* Th5Ge4As [I4/m]: r²SCAN+rVV10 net magnetic moment 0.00 μB per formula unit
* MoO2 (molybdenum(IV) oxide) [Fm-3m]: r²SCAN+U net magnetic moment 2.00 μB per formula unit
* Na4Mn3US8 [R-3m]: DFT-r2SCAN net magnetic moment 0.00 μB per formula unit
* TmCuS2 [Pnma]: r²SCAN+rVV10 (remark: 4f moments left out) net magnetic moment 0.00 μB per formula unit
* LiScBr4 [P2]: r²SCAN+rVV10 net magnetic moment 0.00 μB per formula unit
* ScTaOs2 [P4/mmm]: DFT-r2SCAN net magnetic moment 0.00 μB per formula unit
* AcPtP [P-6m2]: DFT-r2SCAN net magnetic moment 0.00 μB per formula unit
* Ag3Mg(AsO4)2 [P1]: DFT-r2SCAN net magnetic moment 1.00 μB per formula unit